DFT results

BaCd2Se4Zn in I-42m by r²SCAN+rVV10 → cell volume V 426.9 Å³, number of formula units Z 2
HfMn6SbSn5 in P-6m2 by DFT-r2SCAN → cell volume V (Z = 1) 240.2 Å³
Ag5Sn2 in C2/c by DFT-r2SCAN → cell volume V (28 atoms) 542.1 Å³, volume per atom 19.36 Å³
GaPd7 in Fm-3m by r²SCAN+SOC → cell volume V (Z = 4) 472.6 Å³
Ca2F2Fe2OS2 in I4/mmm by vdW-DF-C09 → cell volume V (Z = 2) 251.6 Å³
AsCHfTi in P63mc by DFT-r2SCAN → cell volume V (8 atoms) 116.7 Å³
Ge4MgS2 in P-3m1 by HSE06+D3 → cell volume V (Z = 1) 147.7 Å³
BaBi4Hf2Pt4Sr in R3m by DFT-PBEsol → cell volume V (hexagonal axes) 938.5 Å³, number of formula units Z 3
TaNbAsBi in Pmm2 by PET-OMAD-S (machine-learned potential) → cell volume V (8 atoms) 158.4 Å³
rock-salt tungsten mononitride by DFT (LDA) → cell volume V (Z = 4) 78.14 Å³, volume per atom 9.768 Å³
CaHgZnSi2 in I-4m2 by mBEEF → cell volume V (10 atoms) 198.0 Å³
IrNb in P4/mmm by DFT-PBE → cell volume V 32.18 Å³, number of formula units Z 1
La4Ni3Rh in Pmm2 by DFT-r2SCAN → cell volume V (8 atoms) 183.8 Å³
AgIrS2 in R-3m by DFT-r2SCAN → cell volume V (hexagonal axes, 12 atoms) 235.3 Å³
B4MgSc in Pmma by DFT-r2SCAN → cell volume V (Z = 2) 117.5 Å³, volume per atom 9.790 Å³
BrCl7Cs4Ge2 in Cm by r²SCAN+rVV10 → cell volume V 969.1 Å³, number of formula units Z 2
N7Nb2Ta2Ti3 in R3m by rSCAN → cell volume V (hexagonal axes) 426.9 Å³, number of formula units Z 3
InMgRh2 in Fm-3m by DFT-r2SCAN → cell volume V (Z = 4) 249.2 Å³, volume per atom 15.57 Å³
KNa2Tl in Fm-3m by DFT-r2SCAN → cell volume V 547.7 Å³, number of formula units Z 4, volume per atom 34.23 Å³
Bi2CoHf2Ir in Pm by DFT-r2SCAN → cell volume V (Z = 4) 498.5 Å³, volume per atom 20.77 Å³
BaMgTe2 in Pnma by DFT-r2SCAN → cell volume V 592.8 Å³, number of formula units Z 4
Cu2MgSiTe4 in Pmn21 by r²SCAN+rVV10 → cell volume V (16 atoms) 418.1 Å³
C4Ti2VW in C2/m by DFT-PBEsol → cell volume V (16 atoms) 154.5 Å³
ordered YZn2Ga0.5Al1.5 in P-4m2 by DFT-r2SCAN → cell volume V (10 atoms) 181.8 Å³